{"compound": "SrScNi₁₀", "space_group": "Pmmm, orthorhombic", "method": "r²SCAN", "avg. Bader charge (Sr) [e]": 1.29, "avg. Bader charge (Sc) [e]": 1.68, "avg. Bader charge (Ni) [e]": -0.30}
{"compound": "TiPdCuAu", "space_group": "I-4m2", "method": "r²SCAN", "avg. Bader charge (Ti) [e]": 1.54, "avg. Bader charge (Pd) [e]": -0.66, "avg. Bader charge (Cu) [e]": 0.00, "avg. Bader charge (Au) [e]": -0.89}
{"compound": "C₈H₈Br₂N₂OSTe", "space_group": "P-1, triclinic", "method": "r²SCAN+rVV10", "avg. Bader charge (C) [e]": 0.09, "avg. Bader charge (H) [e]": 0.08, "avg. Bader charge (O) [e]": -1.34, "avg. Bader charge (N) [e]": -1.28, "avg. Bader charge (Te) [e]": 1.36, "avg. Bader charge (S) [e]": 1.29}
{"compound": "Ti₂Nb₃Zn₃", "space_group": "Pmmm, orthorhombic", "method": "r²SCAN", "avg. Bader charge (Ti) [e]": 1.06, "avg. Bader charge (Nb) [e]": 0.09, "avg. Bader charge (Zn) [e]": -0.80}
{"compound": "Na₂UO₂Cl₄", "space_group": "C2/m, monoclinic", "method": "r²SCAN+rVV10", "avg. Bader charge (Na) [e]": 0.90, "avg. Bader charge (U) [e]": 2.90, "avg. Bader charge (O) [e]": -0.95, "avg. Bader charge (Cl) [e]": -0.70}
{"compound": "Hf2ZnAl3", "space_group": "P63/mmc", "method": "r²SCAN", "avg. Bader charge (Hf) [e]": 0.94, "avg. Bader charge (Zn) [e]": -1.24, "avg. Bader charge (Al) [e]": -0.21}
{"compound": "BaAgVTe3", "space_group": "P21/m", "method": "r²SCAN+rVV10", "avg. Bader charge (Ag) [e]": 0.06, "avg. Bader charge (Ba) [e]": 1.38, "avg. Bader charge (V) [e]": 1.20, "avg. Bader charge (Te) [e]": -0.88}
{"compound": "BaThTe₄", "space_group": "C2/m, monoclinic", "method": "r²SCAN+rVV10", "avg. Bader charge (Ba) [e]": 1.40, "avg. Bader charge (Th) [e]": 2.01, "avg. Bader charge (Te) [e]": -0.85}
{"compound": "ZrNb3", "space_group": "Cmcm", "method": "r²SCAN", "avg. Bader charge (Zr) [e]": 0.80, "avg. Bader charge (Nb) [e]": -0.27}
{"compound": "HfRuSn", "space_group": "P-62m", "method": "r²SCAN", "avg. Bader charge (Hf) [e]": 1.57, "avg. Bader charge (Ru) [e]": -1.42, "avg. Bader charge (Sn) [e]": -0.14}
{"compound": "Ti₆Pd₅Sb", "space_group": "Cmmm, orthorhombic", "method": "r²SCAN", "avg. Bader charge (Ti) [e]": 1.21, "avg. Bader charge (Pd) [e]": -1.28, "avg. Bader charge (Sb) [e]": -0.86}
{"compound": "Tl₈HgO₄", "space_group": "C2/m, monoclinic", "method": "r²SCAN+rVV10", "avg. Bader charge (Tl) [e]": 0.61, "avg. Bader charge (Hg) [e]": -0.12, "avg. Bader charge (O) [e]": -1.18}